Computed values

compound	space group	method	result
Mg2Au9	No. 12	DFT (PBEsol)	cell volume V (22 atoms) 372.7 Å³; volume per atom 16.94 Å³
orthorhombic barium orthosilicate	-	rev-vdW-DF2	cell volume V (28 atoms) 445.5 Å³
LiAgIn2S4	No. 82	PET-OMAD-S (machine-learned potential)	cell volume V (16 atoms) 370.1 Å³
chalcopyrite ZnGeP2	I-42d	vdW-DF2	cell volume V 361.0 Å³; number of formula units Z 4
PrNiH4	No. 63	r2SCAN meta-GGA	cell volume V 218.6 Å³; number of formula units Z 4; volume per atom 9.110 Å³
MgTi2Cr	P4/mmm	r2SCAN meta-GGA	cell volume V 67.17 Å³; number of atoms in the cell 4
PdNi2In	No. 123	BLYP	cell volume V 60.78 Å³; number of formula units Z 1
Ni5Al4Si	No. 123	r2SCAN meta-GGA	cell volume V (Z = 1) 115.5 Å³